tetragonal SrCu₂Ge₂ (I4/mmm, tetragonal)
functional: r²SCAN
wavelength (dip in reflectance): 660 nm
reflectance (dip in reflectance): 33 %

orthorhombic Sr₃Pd₄As₄ (Immm, orthorhombic)
functional: r²SCAN
wavelength (dip in reflectance): 420 nm
reflectance (dip in reflectance): 28 %

La2ScRh4As3 (P-4m2)
functional: r²SCAN
wavelength (dip in reflectance): 530 nm
reflectance (dip in reflectance): 43 %

Sr2Au3Zn4Sn (P-4m2)
functional: r²SCAN
wavelength (dip in reflectance): 700 nm
reflectance (dip in reflectance): 63 %